r2SCAN+rVV10 shifted to the HSE06 gap gives C14H13N5O2S (P-1) a calculated excess of the optical onset over the energy gap of 0.03 eV, a photon energy hν at the 10 per micron onset of direct absorption of 2.37 eV, a linear absorption coefficient (direct transitions, 589 nm) of 0.00 per μm and an ideal solar cell efficiency η (thickness L = 0.5 μm, direct absorption) of 11.8 %.
r2SCAN+rVV10 gives CrHfTe4 (P2/m) an energy cost of exfoliation per unit area (ΔE_exf) of 20.6 meV Å⁻² and an exfoliation energy without dispersion correction of 4.87 meV Å⁻².
PBEsol predicts that a (101)-oriented surface of TaRu2 (I41/amd) (7.6 Å thick layer) has a workfunction of 4.43 eV.
PBEsol+DMFT gives CoPdNi3 (Imm2) ([001] axis strained uniaxially by -1.2%) a maximum PM-phase persistent d-shell moment of 1.509 μB, a maximum instantaneous local moment of a d shell of 1.843 μB and a mass enhancement m*/m of 3.130.
r2SCAN predicts that the (100) surface of baddeleyite-type TiO2 (P21/c) (ending in O over Ti) has a mean tensile surface stress (τ_11 + τ_22)/2 of 0.4 N/m.
r2SCAN gives Ba2MgCu3As4 (P-4m2) an average interband ε₂ between 800 and 2500 nm of 6.2.
HSE06+BSE gives LuTiSbO6 (P312) (remark: doubtful) an exciton binding energy (lowest direct state) of 0.916 eV, an E_X (lowest bright state) of 3.690 eV and a refractive index n at 589 nm with electron-hole interaction of 2.162.
PBEsol+DMFT gives Nb6CuAsP (P-6) a maximum PM-phase persistent d-shell moment of 0.135 μB, a maximum instantaneous local moment of a d shell of 1.747 μB and a mass enhancement m*/m of 1.114.
r2SCAN predicts that Pd3AuSn2 (Pmc21) has a minimum Pd–Sn interatomic distance of 2.66 Å and a minimum Au–Sn interatomic distance of 2.83 Å.
r2SCAN predicts that HfZr2Cu (P4/mmm) (under biaxial strain of +1.6% in the (001) plane) has a lattice parameter a of 3.222 Å, a cell length c of 7.800 Å, a theoretical density of 8.706 g/cm^3, an average nearest-neighbor distance ⟨d_NN⟩ of 2.932 Å, a shortest Cu nearest-neighbour distance of 2.861 Å and a maximum distance from Cu to its first-shell neighbors of 3.222 Å.
r2SCAN + spin-orbit coupling gives IrBiSb (P21/c) a spin-orbit-induced spin splitting in the valence band of 0.00 meV, a spin-splitting parameter α of the valence band of 0.00 eV Å, a magnitude of the conduction-band spin splitting of 0.00 meV and a spin-splitting coefficient α for conduction electrons of 0.00 eV Å.
r2SCAN gives LaNiBi (F-43m) a largest squared electromechanical coupling factor for thickness-shear vibration of 1.2 %, a highest transverse thin-film piezoelectric coefficient e_31,f of 0.38 C m⁻² and an energy-harvesting figure of merit FOM_max of 0.69 GPa.